With Meep, on PBEsol, we obtain for LuTaC2 (R-3m) (gap: HSE06) a best focus (BF) difference between two pitches on the photomask of 5.8 nm and a dense-line contrast of the mask of 97.6 %.